DFT results

[r²SCAN] Mo3Se4 (space group R-3), at 300 K: median mean free path Λ of thermal energy carriers = 56 nm, median velocity of the phonons responsible for heat conduction = 2.3 km s⁻¹, τ_median of heat-conducting phonons = 24 ps
[r²SCAN] Y₅BiP₆ (space group C2/m, #12): energy above the hull (EAH) = 68 meV atom⁻¹, energy of cohesion = 5.10 eV/atom, ρ = 4.97 g cm⁻³, DFT+SOC formation energy = -1.469 eV/atom
[r²SCAN's bands fitted to HSE06's (with spin-orbit coupling)] Tl₂CaTe₂ (space group R3̄m, #166), temperature: 600, bands: hse06, carriers: holes, doping: 19: band gap used in the calculation (HSE06 with spin-orbit coupling) = 0.92 eV
[HISS+SOC] Ti₄CuAg (space group Cmmm, #65): average volume per atom = 16 Å^3/atom
[r²SCAN+U+rVV10] perovskite CaMnO₃ (space group Pnma, #62): shear modulus of elasticity = 116 GPa, Young modulus = 292 GPa
[r²SCAN] HfZrO4 (space group I41/a): conduction-band Fröhlich electron–phonon coupling constant = 2.86, binding energy of the electron polaron = 187 meV, electron polaron mass = 1.8 m₀, mean longitudinal optical phonon energy = 63 meV
[r²SCAN+rVV10 shifted to the HSE06 gap] RbNpCl₅ (space group C2/c, #15): direct absorption edge (α = 1 μm⁻¹) = 3.73 eV, calculated onset energy in excess of the band gap Eg = 0.48 eV, direct absorption edge (α = 10 μm⁻¹) = 4.57 eV, α at 589 nm (direct transitions only) = 0.00 per μm, photovoltaic efficiency limit of a 0.5 μm film from direct optical transitions = 0.7 %
[r²SCAN] Hf₃Ru₃GeSi₂ (space group P6̄2m, #189): absorption cross section per unit volume of a small sphere in water from 400 to 700 nm = 11 μm²/μm³, absorption cross section per unit volume of a small sphere in water from 700 to 1350 nm = 5.3 μm²/μm³
[r²SCAN] Y₃Fe₂Ga₉ (space group Immm, #71): principal component of the electric field gradient at the iron site = -3.80 ×10²¹ V/m², η of the EFG at Fe = 0.52
[r²SCAN+U+rVV10] Tl₃Fe₂Cl₉ (space group P3̄m1, #164): E_form = -1.1 eV/atom
[r²SCAN] BeZnGe2As4 (space group I-4): r2SCAN-BTE κl ∥ a at 300 K = 29.40 W/(m K), lattice thermal cond. κ_latt ∥ b (T = 300 K, r2SCAN, Boltzmann eq.) = 29.40 W/(m K), r2SCAN BTE lattice thermal conductivity along c at 300 K = 26.01 W/(m K), phonon mean free path at 50% cumulative lattice thermal conductivity at 300 K (BTE, r2SCAN) = 296.9 nm, κL (avg., isotopically pure, 300 K, r2SCAN-BTE) = 29.58 W/(m K), τ_4ph⁻¹/τ_tot⁻¹ for heat-carrying modes (r2SCAN-BTE, T = 300 K) = 7.4 %
[r²SCAN + spin-orbit coupling] BaSn₂ (space group P3̄m1, #164), positive charge carriers (holes) (remark: The undoped crystal's own electrons and holes change the coefficient by 10 μV/K or more up to 10¹⁹ per cm³ at 300 K, up to 10²⁰ at 600 K and up to 10²⁰ at 900 K, and the second set's often at heavier doping and lower temperature too. Those values, of which some even have their sign reversed, hang on the overlap, and on giving electrons and holes the same relaxation time. r2SCAN can close a real gap. HSE06 gives these bands no gap): 900 K Seebeck coefficient when doped to 1e+18 carriers per cubic centimeter = -10 μV/K, 900 K Seebeck coefficient when doped to 1e+19 carriers per cubic centimeter = -2 μV/K, 900 K Seebeck coefficient when doped to 1e+20 carriers per cubic centimeter = 53 μV/K, 900 K Seebeck coefficient when doped to 1e+21 carriers per cubic centimeter = 53 μV/K
[r²SCAN+rVV10 with independent particles and HSE06's gap, at 589 nm] Nd₂(CN₂)NCl (space group Cmmm, #65), gap: HSE06, wavelength: 589, thickness: 500 (remark: 4f levels left out): index of refraction at λ = 589 nm (if hν is below the direct bandgap) = 2.28, optical birefringence at λ = 589 nm (provided ħω is below the direct bandgap) = 0.109
[r²SCAN+rVV10] Y₂InTe₄ (0001) (space group P3m1, #156): surface energy σ = 0.1 J/m²
[r²SCAN+rVV10 with HSE06 band edges] SiSe₂ (space group P2₁/c, #14), V_Si, site 4e at 0.36 0.2 0.36, in the growth that favours it most (remark: further charges may be stable): E_f(q = +2, EF = E_VBM) = 0.86 eV, E_f(q = +1, EF = E_VBM) = 1.40 eV, E_f(q = 0, EF = E_VBM) = 1.91 eV, E_f(q = -1, EF = E_VBM) = 3.52 eV, E_f(q = -2, EF = E_VBM) = 5.43 eV, E_f(q = -3, EF = E_VBM) = 8.97 eV
[r²SCAN] Ag₆Zn (space group R3̄m, #166): mean Bader atomic volume of silver = 17.4 Å^3, mean Bader atomic volume of zinc = 14.0 Å^3
[r²SCAN+rVV10 with HSE06 band edges] triclinic Ca₂V₂O₇(101)/ferroelectric orthorhombic ZrO₂(100) junction, coincidence cell 2: valence band offset ΔEv (positive if lower in ZrO₂) = 0.162 eV, conduction band offset ΔEc (positive if lower in ZrO₂) = -0.829 eV
[r²SCAN] CoNi₄Ru (space group C2/m, #12) (remark: metallic, and in good metals electrons carry most of the heat): B/G = 2.21, P-wave velocity VP = 6.06 km s⁻¹, transverse elastic wave velocity vt = 3.22 km s⁻¹, average elastic wave velocity vm = 3.60 km s⁻¹, Debye temperature = 478 K, minimum phonon thermal conductivity = 1.4 W/(m K)
[r²SCAN+rVV10] Tl₂PdCl₄ (space group P4/mmm, #123): energy above the hull (EAH) = 11 meV atom⁻¹, energy of cohesion = 3.07 eV/atom, ρ = 5.26 g cm⁻³, DFT+SOC formation energy = -0.964 eV/atom
[r²SCAN] Ti₃AuO (space group Cmcm, #63): Fermi-level DOS including spin-orbit effects = 0.64 per eV per atom
[r²SCAN+rVV10] PdTe₂Se (space group P1̄, #2): N_4d(EF) of Pd in states/(eV·Pd atom) = 0.11, N_5s(EF) of Te in states/(eV·Te atom) = 0.018, N_5p(EF) of Te in states/(eV·Te atom) = 0.34, N_4p(EF) of Se in states/(eV·Se atom) = 0.35
[r²SCAN+rVV10] PtAsS₄ (space group C2/m, #12): elastic modulus c11 = 35.7 GPa, elastic modulus c12 = 13.2 GPa, elastic modulus c13 = 22.5 GPa, elastic modulus c22 = 136 GPa, elastic modulus c23 = 49.1 GPa, elastic modulus c33 = 119 GPa
[LDA] KRhF₆ (space group R3̄, #148), -2% biaxial strain in the (10-10) plane: magnetic moment = 0.2 μ_B/atom
[Meep, on r²SCAN] CuMgSe3 (space group C2/c): ER of the wire-grid polarizer (WGP) at 365 nm = 11.4 dB, wire-grid transmission for the passed polarisation at 365 nm = 73 %